First-principles data

- holmium ruthenium germanide (HoRuGe) in Pnma, orthorhombic: r2SCAN zz component of the Ru electric-field-gradient tensor in its principal axis system 6.25 ×10²¹ V/m², asymmetry parameter of the electric field gradient at Ru 0.20, modulus of the ruthenium nuclear quadrupole coupling e²Qq/h 69.6 MHz, highest-frequency Ru NQR line 20.7 MHz, zz component of the Ge electric-field-gradient tensor in its principal axis system 5.81 ×10²¹ V/m², asymmetry parameter of the electric field gradient at Ge 0.16
- SrNi3Ti4O12 in Im-3: r2SCAN+U zz component of the Sr electric-field-gradient tensor in its principal axis system 0.00 ×10²¹ V/m², zz component of the Ni electric-field-gradient tensor in its principal axis system 17.3 ×10²¹ V/m², asymmetry parameter of the electric field gradient at Ni 0.07, modulus of the nickel nuclear quadrupole coupling e²Qq/h 67.8 MHz, highest-frequency Ni NQR line 33.9 MHz, zz component of the Ti electric-field-gradient tensor in its principal axis system 0.10 ×10²¹ V/m²
- AcMgPtZn2 in Imm2: r2SCAN zz component of the Ac electric-field-gradient tensor in its principal axis system 15.8 ×10²¹ V/m², asymmetry parameter of the electric field gradient at Ac 0.28, zz component of the Mg electric-field-gradient tensor in its principal axis system 0.80 ×10²¹ V/m², asymmetry parameter of the electric field gradient at Mg 0.69, modulus of the magnesium nuclear quadrupole coupling e²Qq/h 3.86 MHz, highest-frequency Mg NQR line 1.08 MHz
- NaBaBS<sub>3</sub> in C2/m, monoclinic: r2SCAN zz component of the Ba electric-field-gradient tensor in its principal axis system 4.23 ×10²¹ V/m², asymmetry parameter of the electric field gradient at Ba 0.14, modulus of the barium nuclear quadrupole coupling e²Qq/h 24.1 MHz, highest-frequency Ba NQR line 12.1 MHz, zz component of the B electric-field-gradient tensor in its principal axis system 2.40 ×10²¹ V/m², asymmetry parameter of the electric field gradient at B 0.02
- AgCuHgSnS4 in I-4: r2SCAN zz component of the Sn electric-field-gradient tensor in its principal axis system -0.38 ×10²¹ V/m², asymmetry parameter of the electric field gradient at Sn 0.00, zz component of the S electric-field-gradient tensor in its principal axis system 10.1 ×10²¹ V/m², asymmetry parameter of the electric field gradient at S 0.69, modulus of the sulfur nuclear quadrupole coupling e²Qq/h 16.9 MHz, highest-frequency S NQR line 9.13 MHz
- ZnNiMnF6 in P-31c: r2SCAN+U zz component of the Zn electric-field-gradient tensor in its principal axis system 1.30 ×10²¹ V/m², asymmetry parameter of the electric field gradient at Zn 0.00, modulus of the zinc nuclear quadrupole coupling e²Qq/h 3.82 MHz, highest-frequency Zn NQR line 1.15 MHz, zz component of the Ni electric-field-gradient tensor in its principal axis system 0.07 ×10²¹ V/m², asymmetry parameter of the electric field gradient at Ni 0.00
- Ni3Rh3Ga2 in Pmmm: r2SCAN zz component of the Ga electric-field-gradient tensor in its principal axis system -2.80 ×10²¹ V/m², asymmetry parameter of the electric field gradient at Ga 0.36, modulus of the gallium nuclear quadrupole coupling e²Qq/h 11.6 MHz, highest-frequency Ga NQR line 5.91 MHz
- RhSF in P3m1, trigonal: r2SCAN+rVV10 zz component of the Rh electric-field-gradient tensor in its principal axis system -2.61 ×10²¹ V/m², asymmetry parameter of the electric field gradient at Rh 0.00, zz component of the S electric-field-gradient tensor in its principal axis system -11.1 ×10²¹ V/m², asymmetry parameter of the electric field gradient at S 0.00, modulus of the sulfur nuclear quadrupole coupling e²Qq/h 18.6 MHz, highest-frequency S NQR line 9.30 MHz
- La3Pd20Ge6 in Fm-3m: r2SCAN zz component of the Ge electric-field-gradient tensor in its principal axis system 3.64 ×10²¹ V/m², asymmetry parameter of the electric field gradient at Ge 0.00, modulus of the germanium nuclear quadrupole coupling e²Qq/h 17.3 MHz, highest-frequency Ge NQR line 2.88 MHz
- yttrium scandium sulfide (YScS<sub>2</sub>) in R-3m, rhombohedral: r2SCAN zz component of the S electric-field-gradient tensor in its principal axis system -0.03 ×10²¹ V/m²
- KBaAmWO<sub>6</sub> in F-43m, cubic: r2SCAN zz component of the K electric-field-gradient tensor in its principal axis system -0.052 ×10²¹ V/m², asymmetry parameter of the electric field gradient at K 0.08, modulus of the potassium nuclear quadrupole coupling e²Qq/h 0.075 MHz, highest-frequency K NQR line 0.038 MHz, zz component of the Ba electric-field-gradient tensor in its principal axis system -1.05 ×10²¹ V/m², asymmetry parameter of the electric field gradient at Ba 0.04
- rubidium calcium bromide (Rb<sub>2</sub>Ca<sub>3</sub>Br<sub>8</sub>) in C2/m, monoclinic: r2SCAN+rVV10 zz component of the Rb electric-field-gradient tensor in its principal axis system -2.65 ×10²¹ V/m², asymmetry parameter of the electric field gradient at Rb 0.17, modulus of the rubidium nuclear quadrupole coupling e²Qq/h 8.54 MHz, highest-frequency Rb NQR line 4.29 MHz
- La<sub>3</sub>CAs in Cmcm, orthorhombic: r2SCAN+rVV10 zz component of the C electric-field-gradient tensor in its principal axis system -0.29 ×10²¹ V/m², asymmetry parameter of the electric field gradient at C 0.46, zz component of the As electric-field-gradient tensor in its principal axis system -5.12 ×10²¹ V/m², asymmetry parameter of the electric field gradient at As 0.37, modulus of the arsenic nuclear quadrupole coupling e²Qq/h 38.5 MHz, highest-frequency As NQR line 19.7 MHz
- La-Hf-Co compound La<sub>2</sub>HfCo<sub>9</sub> in R-3m, rhombohedral: r2SCAN zz component of the La electric-field-gradient tensor in its principal axis system -10.8 ×10²¹ V/m², asymmetry parameter of the electric field gradient at La 0.00, modulus of the lanthanum nuclear quadrupole coupling e²Qq/h 53.9 MHz, highest-frequency La NQR line 11.5 MHz, zz component of the Hf electric-field-gradient tensor in its principal axis system 20.5 ×10²¹ V/m², asymmetry parameter of the electric field gradient at Hf 0.00
- ZnSnP<sub>2</sub>O<sub>7</sub> in P-1, triclinic: r2SCAN zz component of the Zn electric-field-gradient tensor in its principal axis system 7.21 ×10²¹ V/m², asymmetry parameter of the electric field gradient at Zn 0.44, modulus of the zinc nuclear quadrupole coupling e²Qq/h 21.3 MHz, highest-frequency Zn NQR line 6.16 MHz, zz component of the Sn electric-field-gradient tensor in its principal axis system -20.4 ×10²¹ V/m², asymmetry parameter of the electric field gradient at Sn 0.66
- cesium silver lanthanum bromide (CsAgLaBr<sub>5</sub>) in C2/c, monoclinic: r2SCAN+rVV10 zz component of the La electric-field-gradient tensor in its principal axis system 4.33 ×10²¹ V/m², asymmetry parameter of the electric field gradient at La 0.90, modulus of the lanthanum nuclear quadrupole coupling e²Qq/h 21.6 MHz, highest-frequency La NQR line 4.22 MHz
- V-Ru-Rh compound V<sub>2</sub>RuRh<sub>3</sub> in P2/m, monoclinic: r2SCAN zz component of the V electric-field-gradient tensor in its principal axis system 1.36 ×10²¹ V/m², asymmetry parameter of the electric field gradient at V 0.38, modulus of the vanadium nuclear quadrupole coupling e²Qq/h 1.71 MHz, highest-frequency V NQR line 0.361 MHz, zz component of the Ru electric-field-gradient tensor in its principal axis system -3.16 ×10²¹ V/m², asymmetry parameter of the electric field gradient at Ru 0.54
- Ca-Rh-Zn compound CaRhZn in Imma, orthorhombic: r2SCAN zz component of the Ca electric-field-gradient tensor in its principal axis system -0.72 ×10²¹ V/m², asymmetry parameter of the electric field gradient at Ca 0.21, modulus of the calcium nuclear quadrupole coupling e²Qq/h 0.708 MHz, highest-frequency Ca NQR line 0.151 MHz, zz component of the Rh electric-field-gradient tensor in its principal axis system -11.6 ×10²¹ V/m², asymmetry parameter of the electric field gradient at Rh 0.14
- Li<sub>3</sub>V<sub>2</sub>O<sub>2</sub>(PO<sub>4</sub>)<sub>2</sub> in P-1, triclinic: r2SCAN+U zz component of the P electric-field-gradient tensor in its principal axis system -0.77 ×10²¹ V/m², asymmetry parameter of the electric field gradient at P 0.77
- rubidium copper bromide (RbCuBr<sub>3</sub>) in I4/mmm, tetragonal: r2SCAN+U+rVV10 zz component of the Rb electric-field-gradient tensor in its principal axis system 0.33 ×10²¹ V/m², asymmetry parameter of the electric field gradient at Rb 0.00, modulus of the rubidium nuclear quadrupole coupling e²Qq/h 1.06 MHz, highest-frequency Rb NQR line 0.529 MHz
- LaAu9Zn3 in C2/m: r2SCAN zz component of the La electric-field-gradient tensor in its principal axis system -1.43 ×10²¹ V/m², modulus of the lanthanum nuclear quadrupole coupling e²Qq/h 7.12 MHz, highest-frequency La NQR line 1.49 MHz
- Zr-Ru-In compound Zr<sub>5</sub>Ru<sub>4</sub>In in P4/mmm, tetragonal: r2SCAN zz component of the In electric-field-gradient tensor in its principal axis system -4.69 ×10²¹ V/m², asymmetry parameter of the electric field gradient at In 0.00, modulus of the indium nuclear quadrupole coupling e²Qq/h 87.6 MHz, highest-frequency In NQR line 14.6 MHz
- lutetium manganese indium selenide (LuMnInSe<sub>3</sub>) in Cmcm, orthorhombic: r2SCAN+rVV10 zz component of the Lu electric-field-gradient tensor in its principal axis system 9.23 ×10²¹ V/m², asymmetry parameter of the electric field gradient at Lu 0.20, modulus of the lutetium nuclear quadrupole coupling e²Qq/h 779 MHz, highest-frequency Lu NQR line 166 MHz, zz component of the Mn electric-field-gradient tensor in its principal axis system -4.04 ×10²¹ V/m², asymmetry parameter of the electric field gradient at Mn 0.04
- LaSc2Ga4 in Immm: r2SCAN zz component of the La electric-field-gradient tensor in its principal axis system -5.84 ×10²¹ V/m², asymmetry parameter of the electric field gradient at La 0.39, modulus of the lanthanum nuclear quadrupole coupling e²Qq/h 29.1 MHz, highest-frequency La NQR line 6.13 MHz, zz component of the Sc electric-field-gradient tensor in its principal axis system -1.67 ×10²¹ V/m², asymmetry parameter of the electric field gradient at Sc 0.07
- Fe-Rh-Al compound FeRh<sub>5</sub>Al<sub>6</sub> in Immm, orthorhombic: r2SCAN zz component of the Fe electric-field-gradient tensor in its principal axis system -0.95 ×10²¹ V/m², asymmetry parameter of the electric field gradient at Fe 0.18
- BaUP2S8 in P42/mbc: r2SCAN+rVV10 zz component of the Ba electric-field-gradient tensor in its principal axis system 4.56 ×10²¹ V/m², asymmetry parameter of the electric field gradient at Ba 0.05, modulus of the barium nuclear quadrupole coupling e²Qq/h 26.0 MHz, highest-frequency Ba NQR line 13.0 MHz, zz component of the P electric-field-gradient tensor in its principal axis system -1.80 ×10²¹ V/m², asymmetry parameter of the electric field gradient at P 0.02
- Mg-Rh-Ir compound MgRhIr<sub>2</sub> in Imm2, orthorhombic: r2SCAN zz component of the Mg electric-field-gradient tensor in its principal axis system 1.68 ×10²¹ V/m², asymmetry parameter of the electric field gradient at Mg 0.73, modulus of the magnesium nuclear quadrupole coupling e²Qq/h 8.07 MHz, highest-frequency Mg NQR line 2.23 MHz
- CsH2AsO4 in Fdd2: r2SCAN zz component of the Cs electric-field-gradient tensor in its principal axis system 4.09 ×10²¹ V/m², asymmetry parameter of the electric field gradient at Cs 0.98, modulus of the cesium nuclear quadrupole coupling e²Qq/h 0.339 MHz, highest-frequency Cs NQR line 0.065 MHz, zz component of the H electric-field-gradient tensor in its principal axis system 2.02 ×10²¹ V/m², asymmetry parameter of the electric field gradient at H 0.13
- Zr2CBi in R3m: r2SCAN zz component of the C electric-field-gradient tensor in its principal axis system -0.01 ×10²¹ V/m², zz component of the Bi electric-field-gradient tensor in its principal axis system -52.0 ×10²¹ V/m², asymmetry parameter of the electric field gradient at Bi 0.00, modulus of the bismuth nuclear quadrupole coupling e²Qq/h 531 MHz, highest-frequency Bi NQR line 88.4 MHz
- Li-Sr-In compound Li<sub>4</sub>SrIn<sub>8</sub> in I4/mmm, tetragonal: r2SCAN zz component of the Li electric-field-gradient tensor in its principal axis system 0.02 ×10²¹ V/m², zz component of the Sr electric-field-gradient tensor in its principal axis system 1.75 ×10²¹ V/m², asymmetry parameter of the electric field gradient at Sr 0.00, modulus of the strontium nuclear quadrupole coupling e²Qq/h 12.9 MHz, highest-frequency Sr NQR line 2.15 MHz
- Ca-Mg-Ru compound Ca<sub>4</sub>MgRu in C2/c, monoclinic: r2SCAN zz component of the Mg electric-field-gradient tensor in its principal axis system -0.41 ×10²¹ V/m², asymmetry parameter of the electric field gradient at Mg 0.59, modulus of the magnesium nuclear quadrupole coupling e²Qq/h 1.98 MHz, highest-frequency Mg NQR line 0.560 MHz, zz component of the Ru electric-field-gradient tensor in its principal axis system -6.20 ×10²¹ V/m², asymmetry parameter of the electric field gradient at Ru 0.44
- Cu-Zn-Ga compound Cu<sub>3</sub>Zn<sub>2</sub>Ga in Cmmm, orthorhombic: r2SCAN zz component of the Zn electric-field-gradient tensor in its principal axis system -0.53 ×10²¹ V/m², asymmetry parameter of the electric field gradient at Zn 0.15, modulus of the zinc nuclear quadrupole coupling e²Qq/h 1.55 MHz, highest-frequency Zn NQR line 0.464 MHz, zz component of the Ga electric-field-gradient tensor in its principal axis system 1.83 ×10²¹ V/m², asymmetry parameter of the electric field gradient at Ga 0.13